Calculated properties

Within HSE06 hybrid DFT, orthorhombic Co4Ni [Immm, #71] (remark: doubtful: the cell isn't fully relaxed) is found to have a unit-cell volume (Z = 2) of 115.9 Å³.

Within DFT-LDA, AuCu3-type LuPt3 is found to have a unit-cell volume (4 atoms) of 63.64 Å³.

Within r2SCAN meta-GGA, tetragonal ZnSe2 [P-421m, #113] is found to have a unit-cell volume of 154.2 Å³ and a number of atoms in the cell of 6.

Rh3TlPbS2 [R-3m] was studied in r2SCAN meta-GGA, where its unit-cell volume (hexagonal axes) equals 398.2 Å³, its number of atoms in the cell equals 21 and its volume per atom equals 18.96 Å³.